crystal	symmetry	theory	result
LiSrAlSb2	P3m1, No. 156	r²SCAN+rVV10	n(Al 3p) per atom summed over filled states 1.9; n(Sb 5s) per atom summed over filled states 1.6; centroid of the occupied Sb 5s PDOS (E_VBM = 0) -9.30 eV; n(Sb 5p) per atom summed over filled states 4.3; centroid of the occupied Sb 5p PDOS (E_VBM = 0) -2.24 eV
RbAgFe2Br8	P-3, No. 147	r²SCAN+U+rVV10	n(Br 4p) per atom summed over filled states 5.5; centroid of the occupied Br 4p PDOS (E_VBM = 0) -2.03 eV
Y8Ru3Au2	Cmmm, No. 65	DFT (r2SCAN)	n(Y 4d) per atom summed over filled states 2.0; DOS-weighted average of E − E_F over occupied Y 4d states -1.82 eV; n(Ru 4d) per atom summed over filled states 7.5; DOS-weighted average of E − E_F over occupied Ru 4d states -1.91 eV; n(Au 5d) per atom summed over filled states 9.5; DOS-weighted average of E − E_F over occupied Au 5d states -5.39 eV
RbBa2PaO5	Immm	DFT (r2SCAN)	n(Pa 5f) per atom summed over filled states 1.6; centroid of the occupied Pa 5f PDOS (E_VBM = 0) -1.47 eV; n(O 2p) per atom summed over filled states 5.0; centroid of the occupied O 2p PDOS (E_VBM = 0) -1.59 eV